{"formula": "Na3IrBr6", "sg": "P21/c", "xc": "r²SCAN+rVV10", "energy above hull (E_hull) [meV per atom]": 58, "cohesive energy [eV/atom]": 3.17, "volumetric mass density [g/cc]": 4.79, "formation energy with SOC [eV/atom]": -1.175}